Calculated properties

According to DFT-PBEsol, ZrCu₄Ag (F4̄3m) has a bulk elastic modulus of 158 GPa. At the DFT (r2SCAN) level, GdAuIn (P6̄2m) shows a Gd-5d N(E_F) per eV per Gd atom of 0.54, a Gd-4f N(E_F) per eV per Gd atom of 0.029, an Au-5d N(E_F) per eV per Au atom of 0.053, an In-5s N(E_F) per eV per In atom of 0.021 and an In-5p N(E_F) per eV per In atom of 0.29. According to DFT (r2SCAN), La2FeB10 (Pbam) has an electric field gradient (EFG) V_zz at lanthanum nuclei of 5.46 ×10²¹ V/m², a La-site field-gradient asymmetry parameter of 0.49, a magnitude of the La quadrupole coupling constant of 27.2 MHz, a highest La NQR frequency of 5.68 MHz, an electric field gradient (EFG) V_zz at iron nuclei of -6.99 ×10²¹ V/m² and a Fe-site field-gradient asymmetry parameter of 0.28. According to DFT (r2SCAN), SrZn2Al2 (I4/mmm) has an ε″ (interband, 3 eV) of 15 and an ε″ (interband, 5 eV) of 4.4. At the DFT (r2SCAN) level, SrBiNbO5 (Pnma) shows a ΔH_f of -2.59 eV per atom. At the HSE06 with spin–orbit coupling level, mobile holes (h⁺) in Zn₂Sn₂Sb₃P (C2) shows a highest power factor normalised by the relaxation time at 300 K with a Seebeck coefficient of magnitude no less than 100 microvolts per K of 3.1 ×10¹⁰ W/(m K² s), a highest power factor normalised by the relaxation time at 600 K with a Seebeck coefficient of magnitude no less than 100 microvolts per K of 15 ×10¹⁰ W/(m K² s) and a highest power factor normalised by the relaxation time at 900 K with a Seebeck coefficient of magnitude no less than 100 microvolts per K of 35 ×10¹⁰ W/(m K² s). According to r²SCAN+rVV10, CsK₂Au₃P₂ (R3̄m) has an energy separation between the two highest valence bands of 0.00 eV. At the r²SCAN+rVV10 level, Y2InTe4 (Fd-3m) shows a Fermi-level density of states g(E_F) in the presence of SOC of 0.36 per eV per atom. According to DFT (r2SCAN), Tl3TeO3F3 (R3m) has an E_above_hull of 31 meV per atom, an E_coh of 3.46 eV per atom, a mass density of 7.25 g/cm^3 and a spin-orbit-corrected formation energy per atom of -1.431 eV per atom. At the hybrid DFT (HSE06) level, Y₃Co₂Ga (P4/mmm) (remark: doubtful) shows a total magnetic moment per atom of 0.25 μ_B/atom. At the r²SCAN with spin–orbit coupling level, Y2ScIn3Te6 (C2/m) (remark: The undoped crystal's own electrons and holes change the coefficient by 10 μV/K or more up to 10¹⁹ per cm³ at 300 K, up to 10¹⁹ at 600 K and up to 10²⁰ at 900 K, and the second set's often at heavier doping and lower temperature too. Those values, of which some even have their sign reversed, hang on the overlap, and on giving electrons and holes the same relaxation time. r2SCAN can close a real gap. HSE06 gives these bands no gap) shows an intrinsic thermopower along the most conductive direction at 300 K of -1 μV K⁻¹, an intrinsic thermopower along the most conductive direction at 600 K of 51 μV K⁻¹, an intrinsic thermopower along the most conductive direction at 900 K of 70 μV K⁻¹, an undoped Seebeck coefficient along the second-best conducting direction at 300 K of -40 μV K⁻¹, an undoped Seebeck coefficient along the second-best conducting direction at 600 K of -49 μV K⁻¹ and an undoped Seebeck coefficient along the second-best conducting direction at 900 K of -36 μV K⁻¹. At the DFT (r2SCAN) level, a neutral vanadium vacancy defect (Va_V) in Ti₅VC₆ (C2/m) (V-rich) shows a formation energy E_f of 5.77 eV.